Computed values

- Li2TaNbO6 (R-3): r2SCAN electron effective mass m* 0.65 m_0